## rhombohedral Li₂SrPuO₆ (R-3, rhombohedral)
r2SCAN+SOC results
valence spin splitting: 0.00 meV
valence spin splitting coefficient α: 0.00 eV Å
conduction spin splitting: 0.00 meV
conduction spin splitting coefficient α: 0.00 eV Å

## baryte (BaSO₄)
r2SCAN+SOC results
valence spin splitting: 0.00 meV
valence spin splitting coefficient α: 0.00 eV Å
conduction spin splitting: 0.00 meV
conduction spin splitting coefficient α: 0.00 eV Å

## RbLuO2 (P63/mmc)
r2SCAN+SOC results
valence spin splitting: 0.00 meV
valence spin splitting coefficient α: 0.00 eV Å
conduction spin splitting: 0.00 meV
conduction spin splitting coefficient α: 0.00 eV Å

## orthorhombic MgGaAlO₄ (Imma, orthorhombic)
r2SCAN+SOC results
valence spin splitting: 0.00 meV
valence spin splitting coefficient α: 0.00 eV Å
conduction spin splitting: 0.00 meV
conduction spin splitting coefficient α: 0.00 eV Å